Simulation summary

## rock-salt MgSe
HSE06+D3 results
computed band gap: 2.8 eV
measured: MgSe (zinc blende, F-43m): band gap 4.05 eV (300 K)

## ordered Sc0.6In0.2Al0.2N [#160]
r²SCAN results
lattice parameter a: 3.162 Å
unit cell dimension c: 38.36 Å
mass density: 5.199 g/cc
mean nearest-neighbor separation: 2.210 Å
shortest Sc–neighbor distance in the first coordination shell: 2.223 Å
longest Sc–X distance (X = first-shell neighbor): 2.248 Å

## ordered Mg0.25Zn0.75F2(010) slab [#8], outermost layer MgZn3F8, subsurface MgZn3F8
r²SCAN results
direction-averaged surface stress (tensile positive): 0.9 N/m

## Au2CoSn [F-43m]
GGA-PBEsol results
cell volume per atom: 17 Å³/atom

## BeCdS2 [#115], at 300 K
r²SCAN results
upper cut-off frequency enclosing 50% of the integrated spectral thermal conductivity κ(ω): 53 cm⁻¹
upper cut-off frequency enclosing 90% of the integrated spectral thermal conductivity κ(ω): 188 cm⁻¹

## FeNiPt [Amm2]
r²SCAN results
stiffness coefficient c44: 102 GPa
stiffness coefficient c55: 93.6 GPa
stiffness coefficient c66: 123 GPa

## TaAu2F3 [#15], no spin
r²SCAN results
ΔHf: -2.0 eV/atom

## ZnSe/MgSe heterojunction on Zn0.7Cd0.3Se(001)
HSE06 + SOC results
barrier height for electrons going from ZnSe to MgSe: 0.466 eV
barrier height for holes going from ZnSe to MgSe: 0.927 eV
computed band gap of ZnSe: 2.15 eV
computed band gap of MgSe: 3.54 eV

## GaBa3Sb2O9 [#164]
r²SCAN results
ωp: 2.91 eV
root mean square (RMS) electron velocity on the Fermi surface: 9.50 ×10⁵ m/s
resistivity–mean free path product (ρλ): 55.2 ×10⁻¹⁶ Ω m²
lowest free-carrier plasma energy: 1.85 eV
Drude plasma energy (maximum over directions): 3.31 eV
ρλ product along the best axis: 42.6 ×10⁻¹⁶ Ω m²

## NiIr2InB [P4/mmm]
r²SCAN results
density of states at the Fermi energy: 0.25 per eV per atom

## Sn2Pt7Ba3 [#12], neutral Sn vacancy (V_Sn), 36-atom cell
HSE06 results
electronic density of states near the Fermi level (within about 0.4 eV): 0.332 states/eV per atom

## FePd14Zn [Amm2]
r2SCAN + SOC results
spin contribution to the magnetization: 0.37 T

## BiMgMnO6 [P-1]
r²SCAN results
square root of the a-axis mean-square displacement of Mn at 298 K: 0.061 Å
RMS atomic displacement (Mn, b axis, 298 K): 0.065 Å
root-mean-square displacement of manganese along the c axis at 298 K: 0.069 Å
square root of the a-axis mean-square displacement of O at 298 K: 0.080 Å
RMS atomic displacement (O, b axis, 298 K): 0.084 Å
root-mean-square displacement of oxygen along the c axis at 298 K: 0.092 Å

## GaYO3 [#155]
HSE06 results
remark: doubtful
hole effective mass mh* harmonically averaged over directions: 1.933 m₀

## Fe2Pt [#225]
GGA-PBEsol results
softest optical mode frequency at q = 0 (negative if unstable): 158.6 cm⁻¹

## B2 BeTi, holes
r2SCAN + SOC results
remark: The undoped crystal's own electrons and holes change the coefficient by 10 μV/K or more up to 10²¹ per cm³ at 300 K, up to 10²¹ at 600 K and up to 10²¹ at 900 K, and the second set's often at heavier doping and lower temperature too. Those values hang on the overlap, and on giving electrons and holes the same relaxation time. HSE06 gives these bands no gap
(S²σ/τ)_max at T = 300 K: 6.9 ×10¹⁰ W/(m K² s)
(S²σ/τ)_max at T = 600 K: 16 ×10¹⁰ W/(m K² s)
(S²σ/τ)_max at T = 900 K: 14 ×10¹⁰ W/(m K² s)